formula; space group; method; result
ScHfPd4Ga2; P-6m2; r²SCAN; "E_above_hull 26 meV atom⁻¹; cohesion energy 4.87 eV atom⁻¹; DOS(E_F) 0.57 per eV per atom; bare linear specific-heat coefficient γ_b 10.72 mJ/(mol K²); theoretical density 9.69 g/cm3; formation energy E_f calculated with spin–orbit coupling (SOC) -0.811 eV atom⁻¹"
NdMgNi4; F-43m; r²SCAN; "E_above_hull 0.0 meV atom⁻¹; DOS(E_F) 0.56 per eV per atom; bare linear specific-heat coefficient γ_b 7.98 mJ/(mol K²); theoretical density 7.71 g/cm3; total moment (4f moments not included) 0.65 μB per formula unit"
CsNaMnS3; Cmcm; r2SCAN+rVV10; "E_above_hull 81 meV atom⁻¹; cohesion energy 3.52 eV atom⁻¹; DOS(E_F) 0.23 per eV per atom; bare linear specific-heat coefficient γ_b 3.30 mJ/(mol K²); theoretical density 3.40 g/cm3"
PdIrTe3; Cmc21; r²SCAN; "E_above_hull 42 meV atom⁻¹; cohesion energy 3.92 eV atom⁻¹; DOS(E_F) 0.65 per eV per atom; bare linear specific-heat coefficient γ_b 7.70 mJ/(mol K²); theoretical density 9.65 g/cm3; formation energy E_f calculated with spin–orbit coupling (SOC) -0.300 eV atom⁻¹"
Hf4RhCu3; Pmmm; r²SCAN; "E_above_hull 65 meV atom⁻¹; cohesion energy 5.63 eV atom⁻¹; DOS(E_F) 0.84 per eV per atom; bare linear specific-heat coefficient γ_b 15.84 mJ/(mol K²); theoretical density 12.43 g/cm3; formation energy E_f calculated with spin–orbit coupling (SOC) -0.308 eV atom⁻¹"
ordered MoTe1.5Se0.5; Pm; r2SCAN+rVV10; "E_above_hull 28 meV atom⁻¹; cohesion energy 4.09 eV atom⁻¹; DOS(E_F) 0.21 per eV per atom; bare linear specific-heat coefficient γ_b 1.47 mJ/(mol K²); theoretical density 7.18 g/cm3; formation energy E_f calculated with spin–orbit coupling (SOC) -0.387 eV atom⁻¹"
Dy2Co3Ga9; Cmcm; r²SCAN; "E_above_hull 0.0 meV atom⁻¹; DOS(E_F) 0.35 per eV per atom; bare linear specific-heat coefficient γ_b 11.6 mJ/(mol K²); theoretical density 8.74 g/cm3"
Na2CuSnCl6; R3; r²SCAN; "E_above_hull 69 meV atom⁻¹; cohesion energy 3.08 eV atom⁻¹; DOS(E_F) 0.21 per eV per atom; bare linear specific-heat coefficient γ_b 4.8 mJ/(mol K²); theoretical density 3.07 g/cm3; formation energy E_f calculated with spin–orbit coupling (SOC) -1.365 eV atom⁻¹"
Y2RuIn3; P6_3/mmc; r²SCAN; "E_above_hull 52 meV atom⁻¹; cohesion energy 4.12 eV atom⁻¹; DOS(E_F) 0.51 per eV per atom; bare linear specific-heat coefficient γ_b 7.20 mJ/(mol K²); theoretical density 7.68 g/cm3"
YRuP; P-62m; r²SCAN; "E_above_hull 66 meV atom⁻¹; cohesion energy 5.78 eV atom⁻¹; DOS(E_F) 0.27 per eV per atom; bare linear specific-heat coefficient γ_b 1.92 mJ/(mol K²); theoretical density 7.20 g/cm3"
L21 Cu2ZnAl; Fm-3m; r²SCAN; "E_above_hull 12 meV atom⁻¹; cohesion energy 3.39 eV atom⁻¹; DOS(E_F) 0.17 per eV per atom; bare linear specific-heat coefficient γ_b 1.64 mJ/(mol K²); theoretical density 7.21 g/cm3"
BaRuZn2Ga; P4/mmm; r²SCAN; "E_above_hull 0.0 meV atom⁻¹; cohesion energy 3.16 eV atom⁻¹; DOS(E_F) 0.36 per eV per atom; bare linear specific-heat coefficient γ_b 4.25 mJ/(mol K²); theoretical density 6.34 g/cm3"